DFT results

Calculations on cubic HfFe₄Cu [F-43m] with LDA yield a magnetic moment per atom of 0.85 Bohr magnetons per atom.